Simulation summary

When TiMnGe (P6̄2m) is calculated with revTPSS, the magnetic moment is 0.00 μB/formula unit.

We ran r2SCAN meta-GGA on Pt₂GaB₂ (P6₃/mmc) and found that its total magnetic moment per formula unit is 0.00 μB.

When Sr₂PbTi₄SnO₁₂ (Imm2) is calculated with r2SCAN meta-GGA, the net moment is 0.00 μB per formula unit.

We ran r2SCAN+rVV10 on MgHfN₂ (I4₁/amd) and found that its net magnetic moment per formula unit is 0.00 μB.